First-principles data

[r2SCAN] Ti2AgAu in Pmm2, 1 + 1 superlattice: average distance between Au and its 12 nearest neighbours = 2.883 Å